DFT results

compound  space group  system  theory  remark  E_surf [J m⁻²]
Sr-Ag-In compound SrAgIn₂  No. 166  (112̄0) surface plane, 4.7 Å thick film  DFT (PBEsol)  -  0.73
Ti₄SiN₃  No. 166  (101̄7) surface plane  DFT (r2SCAN)  -  1.85
MgAl₄SiAs₆  No. 113  (1 1 0) surface plane  DFT (r2SCAN)  -  0.81
Zr-Ti-V-Mn compound ZrTiVMn₃  No. 160  (011̄5) surface plane  DFT (r2SCAN)  -  2.10
WPt3  I4/mmm  (114) surface  DFT (r2SCAN)  -  2.34
W₂Si (tungsten silicide)  No. 70  (0 1 0) surface plane, 6.3 Å thick film  r2SCAN+SOC  doubtful: it includes the strain energy of another functional's geometry  2.72
Rb-Ag-Al compound RbAg₃Al₂  No. 191  (101̄0) surface plane, another termination  DFT (r2SCAN)  -  0.59
KSr₂Hg₂V₃O₁₂  No. 142  (1 0 1) surface plane  DFT (r2SCAN)  perhaps lowered by a distortion  0.71